Within r2SCAN, CuFePtCr2Te4 [P3m1] is found to have a volumetric mass density of 7.08 g/cm3, a crystal binding energy relative to isolated atoms of 3.53 eV atom⁻¹ and a total DOS at the Fermi energy of 0.304 per eV per atom.

Within r2SCAN, TlGaTe2 [I4/mcm] is found to have a volumetric mass density of 6.92 g/cm3, a formation energy with respect to competing phases of -69 meV atom⁻¹ and a crystal binding energy relative to isolated atoms of 2.82 eV atom⁻¹.

Within r2SCAN+rVV10, Sc2Sn2O5 [P4bm] is found to have a volumetric mass density of 5.22 g/cm3, a formation energy with respect to competing phases of 84 meV atom⁻¹ and a crystal binding energy relative to isolated atoms of 6.03 eV atom⁻¹.

Ta3N2 [P63/mmc] was studied in r2SCAN, where its volumetric mass density equals 15.54 g/cm3, its formation energy with respect to competing phases equals 158 meV atom⁻¹, its crystal binding energy relative to isolated atoms equals 7.70 eV atom⁻¹ and its total DOS at the Fermi energy equals 0.39 per eV per atom.

Within r2SCAN+U+rVV10, MnFe6In4GaO18 [Pnnm] is found to have a volumetric mass density of 5.91 g/cm3 and a formation energy with respect to competing phases of 48 meV atom⁻¹.

Within rVV10, Mo4TiSSe9 [P3m1] is found to have a volumetric mass density of 6.157 g/cm3, a nearest-neighbor distance averaged over all atoms of 2.566 Å, a lattice parameter a of 3.389 Å, a lattice parameter c of 31.84 Å and a ⟨d⟩ from the Mo site to its 6 NNs of 2.592 Å.

Co2HfSnO6 [Ibca] was studied in r2SCAN+U+rVV10, where its volumetric mass density equals 7.31 g/cm3 and its formation energy with respect to competing phases equals 43 meV atom⁻¹.

Within r2SCAN, TaNb2Pd [Cmmm] is found to have a volumetric mass density of 11.48 g/cm3, a formation energy with respect to competing phases of 27 meV atom⁻¹, a crystal binding energy relative to isolated atoms of 6.41 eV atom⁻¹ and a total DOS at the Fermi energy of 0.81 per eV per atom.

In3AsS6 [Cm] was studied in r2SCAN+rVV10, where its volumetric mass density equals 4.44 g/cm3, its formation energy with respect to competing phases equals 36 meV atom⁻¹ and its crystal binding energy relative to isolated atoms equals 3.53 eV atom⁻¹.

Within r2SCAN+rVV10, Ge5O(AsO4)6 [R-3c] is found to have a volumetric mass density of 4.07 g/cm3, a formation energy with respect to competing phases of 35 meV atom⁻¹ and a crystal binding energy relative to isolated atoms of 4.55 eV atom⁻¹.

Within r2SCAN, BaSrB2O5 [P1] is found to have a volumetric mass density of 4.100 g/cm3, a nearest-neighbor distance averaged over all atoms of 1.636 Å, a lattice parameter a of 4.005 Å, a b-axis lattice constant of 5.400 Å, a lattice parameter c of 6.532 Å and a d_avg (O site to first-shell neighbours) of 1.383 Å.

Ni3RuSi2 [Pmc21] was studied in r2SCAN, where its volumetric mass density equals 8.07 g/cm3, its formation energy with respect to competing phases equals -10 meV atom⁻¹, its crystal binding energy relative to isolated atoms equals 5.45 eV atom⁻¹ and its total DOS at the Fermi energy equals 0.35 per eV per atom.

Na2Pb2Ge2O7 [P-3] was studied in r2SCAN, where its volumetric mass density equals 6.01 g/cm3, its formation energy with respect to competing phases equals -2 meV atom⁻¹ and its crystal binding energy relative to isolated atoms equals 4.45 eV atom⁻¹.

Within r2SCAN, In6PSb3As2 [C2] is found to have a volumetric mass density of 5.485 g/cm3, a nearest-neighbor distance averaged over all atoms of 2.670 Å, a lattice parameter a of 6.303 Å, a b-axis lattice constant of 18.83 Å, a lattice parameter c of 6.301 Å and an interaxial angle β in the conventional cell of 90.01 deg.

Within r2SCAN, half-Heusler ScPdSb [F-43m] is found to have a volumetric mass density of 7.11 g/cm3, a formation energy with respect to competing phases of -202 meV atom⁻¹ and a crystal binding energy relative to isolated atoms of 4.70 eV atom⁻¹.

Within r2SCAN+rVV10, GaAl2P3 [R3m] is found to have a volumetric mass density of 2.95 g/cm3, a formation energy with respect to competing phases of 5 meV atom⁻¹ and a crystal binding energy relative to isolated atoms of 4.18 eV atom⁻¹.